First-principles data

formula, symmetry, theory, result
Mo4W5Ta3, C2/m, DFT-PBEsol, unit cell volume (Z = 2) 383.5 Å³
Ag3Rb2CsP2, R-3m, PET-OMat-S (machine-learned potential), unit cell volume (hexagonal axes) 746.7 Å³; number of atoms in the cell 24
Ta2B2Sb, P4/mbm, DFT-PBE, unit cell volume 134.5 Å³; number of atoms in the cell 10; volume per atom 13.45 Å³
MoThSi2, Pnma, r²SCAN+rVV10, unit cell volume (16 atoms) 303.4 Å³
ScNbO4, I41/a, DFT (r2SCAN), unit cell volume (24 atoms) 263.3 Å³
W2AgGdO8, C2/m, DFT (r2SCAN), unit cell volume 622.1 Å³; number of atoms in the cell 48
Hf3ZrS5Se3, P3m1, PET-OMAD-S+D3(BJ) (machine-learned potential), unit cell volume 252.7 Å³; number of formula units Z 1; volume per atom 21.06 Å³
Ba2Al2P2N, I4/mmm, SevenNet-0 (machine-learned potential), unit cell volume (14 atoms) 348.8 Å³
ReNiS4, Cmmm, PET-OMat-S (machine-learned potential), unit cell volume 208.1 Å³; number of formula units Z 2; volume per atom 17.34 Å³
ZnPo, Fm-3m, hybrid DFT (HSE06), unit cell volume (8 atoms) 207.6 Å³; volume per atom 25.94 Å³
Rb2TiI4Cl2, C2/m, r²SCAN+rVV10, unit cell volume 630.2 Å³; number of atoms in the cell 18; volume per atom 35.01 Å³
BaLiN, R-3m, rev-vdW-DF2, unit cell volume (hexagonal axes) 372.4 Å³; number of formula units Z 6
ZnSiN2, R3m, PET-OMAD-S (machine-learned potential), unit cell volume (hexagonal axes) 125.6 Å³; number of atoms in the cell 12; volume per atom 10.46 Å³
MoHfN2, P-6m2, DFT-PBE, unit cell volume (Z = 1) 44.13 Å³
SiO2, Fd-3m, rigid-ion Morse (force field), unit cell volume 408.3 Å³; number of atoms in the cell 24; volume per atom 17.01 Å³
NbRh2Sb, I4/mmm, DFT (r2SCAN), unit cell volume 129.4 Å³; number of atoms in the cell 8
MoCr2Nb2Ta, Cmmm, HSE12, unit cell volume 184.0 Å³; number of atoms in the cell 12
MnTl3Cl5, P63/mcm, r²SCAN+U, unit cell volume (18 atoms) 492.8 Å³; volume per atom 27.38 Å³
AgAuGa2Se4, I-4, DFT (r2SCAN), unit cell volume (Z = 2) 394.7 Å³
Ir3Ni, P4/mmm, DFT-PBEsol, unit cell volume 52.70 Å³; number of atoms in the cell 4; volume per atom 13.17 Å³
Rh3BaGeB, Cmcm, DFT (r2SCAN), unit cell volume (24 atoms) 429.4 Å³
cubic perovskite NbSrO3, Pm-3m, DFT (r2SCAN), unit cell volume (5 atoms) 65.82 Å³
RbZnP, P63/mmc, HSEsol, unit cell volume (6 atoms) 153.3 Å³; volume per atom 25.55 Å³
Sn3SeTe2, I4/mmm, DFT (r2SCAN), unit cell volume 368.0 Å³; number of formula units Z 2